Computed values

Calculations on TiVO4 (Pmn21) with PET-OMat-S (machine-learned potential) yield a volume of the conventional unit cell of 126.2 Å³ and a number of formula units Z of 2.
With r²SCAN+rVV10, we obtain for VPS3 (P-31m) a conventional cell volume of 193.1 Å³, a number of atoms in the cell of 10 and a volume per atom of 19.31 Å³.
Calculations on hafnium titanate (HfTiO4) (P-4m2, No. 115) with DFT (LDA) yield a unit-cell volume of 59.96 Å³ and a number of atoms in the cell of 6.
Calculations on SnSi5 (Cmc2_1, No. 36) with GFN1-xTB (tight binding) yield a unit cell volume of 596.2 Å³ and a number of formula units Z of 4.